cesium thallium trichloride (CsTlCl3) (No. 225) | SCAN | cell volume: 1373 Å³ | number of formula units Z: 8
Cu8Rb3S6 (No. 12) | DFT-PBE | cell volume (Z = 2): 674.2 Å³